Formula, Symmetry, Theory, Result
BaCaRhIn2, P4/mmm, r2SCAN, interband contribution to ε2 at 0.5 eV 24; interband contribution to ε2 at 0.75 eV 18; interband contribution to ε2 at 1 eV 16; interband contribution to ε2 at 1.25 eV 13; interband contribution to ε2 at 1.5 eV 11; interband contribution to ε2 at 2 eV 16
Sc2RhAl, P4/mmm, r2SCAN, interband contribution to ε2 at 3 eV 13; interband contribution to ε2 at 5 eV 10
Y5Co2B6, R-3m, r2SCAN, interband contribution to ε2 at 0.5 eV 17; interband contribution to ε2 at 0.75 eV 13; interband contribution to ε2 at 1 eV 15; interband contribution to ε2 at 1.25 eV 23; interband contribution to ε2 at 1.5 eV 19; interband contribution to ε2 at 2 eV 18
YGa3, R-3m, r2SCAN, interband contribution to ε2 at 0.5 eV 109; interband contribution to ε2 at 0.75 eV 74; interband contribution to ε2 at 1 eV 47; interband contribution to ε2 at 1.25 eV 54; interband contribution to ε2 at 1.5 eV 51; interband contribution to ε2 at 2 eV 31